DFT results

1. AlFe₄Si₃Th₄ [P4mm, #99]: r2SCAN cell volume (12 atoms) 234.6 Å³
2. LaPd₅ScSi₂ [P4/mmm, #123]: r2SCAN cell volume (9 atoms) 155.4 Å³
3. La₂O₆ScY [P3̄m1, #164]: r2SCAN cell volume (Z = 1) 162.1 Å³
4. double perovskite BiCl₆Cs₂Na: r²SCAN+D3 cell volume 1258 Å³, number of atoms in the cell 40
5. γ-O₇Si₂Y₂: r2SCAN cell volume (22 atoms) 283.8 Å³
6. wolframite-type InO₄V: PBEsol cell volume 131.7 Å³, number of atoms in the cell 12, volume per atom 10.98 Å³
7. CsYTe2 [R3m]: r2SCAN cell volume (hexagonal axes, Z = 3) 479.3 Å³, volume per atom 39.94 Å³
8. Li2MgGeO4 [Pmn21]: r2SCAN cell volume 171.7 Å³, number of formula units Z 2